Within DFT (r2SCAN), orthorhombic MoFeB2 [Amm2] is found to have a magnetisation of 0.74 T and a spin polarisation at Fermi level of -19 %.
Within HSE06+SOC, holes in AgCu(BF4)2 [P-3m1] (remark: The holes are so heavy that they may hop rather than move in bands, which the calculation assumes) is found to have a highest power factor over relaxation time (300 K) of 0.17 ×10¹⁰ W/(m K² s), a highest power factor over relaxation time (600 K) of 0.098 ×10¹⁰ W/(m K² s) and a highest power factor over relaxation time (900 K) of 0.088 ×10¹⁰ W/(m K² s).